When Ag(AsF6)2 in P-1 is calculated with r2SCAN+rVV10, the magnetic moment per formula unit is 1.00 μB.